First-principles data

MgMoCu2 (space group P4/mmm) by GGA-PBEsol => cell volume (Z = 1) 55.50 Å³, volume per atom 13.88 Å³
KGaPH (space group P3m1) by LDA => cell volume (4 atoms) 74.79 Å³
SrPdGe3 (space group I4mm) by GGA-PBEsol => cell volume (Z = 2) 202.2 Å³
MnO (space group Pmn21) by r2SCAN+U => cell volume (20 atoms) 275.4 Å³
NbTiN2 (space group P4/mmm) by r²SCAN => cell volume 40.73 Å³, number of atoms in the cell 4, volume per atom 10.18 Å³
Al4PAs3 (space group Pmm2) by r²SCAN => cell volume 178.2 Å³, number of formula units Z 1
LiSrB3S6 (space group Cc) by r2SCAN+rVV10 => cell volume 900.2 Å³, number of atoms in the cell 44, volume per atom 20.46 Å³
bcc Au by r²SCAN => cell volume 35.72 Å³, number of atoms in the cell 2
L12 MgAg3 (space group Pm-3m) by GGA-PBEsol => cell volume (4 atoms) 67.78 Å³, volume per atom 16.94 Å³
SnGeSi12 (space group R3m) by GGA-PBEsol => cell volume (hexagonal axes, 42 atoms) 886.0 Å³
MgGeS3 (space group Cc) by r²SCAN => cell volume 447.8 Å³, number of formula units Z 4
In4PAs3 (space group Amm2) by PET-OMat-S (machine-learned potential) => cell volume 461.4 Å³, number of formula units Z 2
Fe3Co2Mn (space group P-3m1) by LDA => cell volume (6 atoms) 62.46 Å³
MgCo (space group Fd-3m) by r²SCAN => cell volume (96 atoms) 1463 Å³, volume per atom 15.24 Å³
Ca2Pb (space group Pnma) by r²SCAN => cell volume (12 atoms) 391.2 Å³
K8Au4P2BiSb (space group Imm2) by MACE-MPA-0 (machine-learned potential) => cell volume 1049 Å³, number of formula units Z 2
GaGe2Sb (space group I-42d) by r²SCAN => cell volume (16 atoms) 416.4 Å³
Rh4SbAs3Se4 (space group R3) by r2SCAN+SOC => cell volume (hexagonal axes) 660.7 Å³, number of atoms in the cell 36, volume per atom 18.35 Å³
Cu2MnF6 (space group C2/m) by r2SCANh => cell volume (Z = 2) 226.4 Å³
TaMo5N6 (space group C2/m) by GGA-PBEsol => cell volume (24 atoms) 238.6 Å³, volume per atom 9.943 Å³
84R-SiC (space group R3m) by GFN1-xTB (tight binding) => cell volume (hexagonal axes) 1896 Å³, number of atoms in the cell 168
Li2CrO4 (space group R-3) by r²SCAN => cell volume (hexagonal axes, Z = 18) 1569 Å³, volume per atom 12.45 Å³
PbCdSe2 (space group P3m1) by MACE-MPA-0 (machine-learned potential) => cell volume 140.1 Å³, number of atoms in the cell 4, volume per atom 35.03 Å³
FeCoTe2 (space group P-4m2) by LDA => cell volume 80.57 Å³, number of formula units Z 1